First-principles data

HSE12s predicts that ScZrCoZn [F-43m] has a density of states within about 0.4 eV of the Fermi level of 0.441 states/eV per atom, a shear modulus (Hill average) of 38.82 GPa, a Young's modulus (Hill average) of 104.1 GPa, an elastic constant C11 of 127.3 GPa, an elastic constant C12 of 99.18 GPa and an elastic constant C44 of 74.32 GPa.
r²SCAN gives Mn substituting for Ni in HfPtNi4 [F-43m] (1 in 16) a density of states within about 0.4 eV of the Fermi level of 0.879 states/eV per atom, a spin polarisation near the Fermi level of -27.57 %, a net spin moment of the cell of 7.221 μB and a largest spin moment on one atom of 3.467 μB.
GGA-PBEsol predicts that Ru2ZnGa [I4/mmm] has a density of states within about 0.4 eV of the Fermi level of 0.937 states/eV per atom and a highest zone-centre vibration of the computed cell of 236.3 cm⁻¹.
LDA gives substitutional Bi on the Te site (BiTe) (next to 3 Ag and 1 Te) in Ag2Te2S [P-1] (1 of 12 replaced) a density of states within about 0.4 eV of the Fermi level of 0.385 states/eV per atom.
r²SCAN gives PdAl2 [Fm-3m] (remark: doubtful) a density of states within about 0.4 eV of the Fermi level of 0.330 states/eV per atom.
HISS gives a neutral Nb antisite on the Al site (NbAl) (site 6 of 6) in ordered Ta0.25Nb0.75Al3 [P2/m] (32-atom host supercell) a density of states within about 0.4 eV of the Fermi level of 0.138 states/eV per atom.
MS0 predicts that a neutral Ru vacancy defect (VRu) in RuPtNi2Al4 [P4mm] (32-atom host supercell) has a density of states within about 0.4 eV of the Fermi level of 0.389 states/eV per atom.
r²SCAN+SOC gives a neutral Cu vacancy defect (VCu) (next to 1 Au, 1 Cu, 1 Pd and 5 Sn) in PdAu3Cu3Sn5 [Cm] (36-atom host supercell) a density of states within about 0.4 eV of the Fermi level of 0.380 states/eV per atom.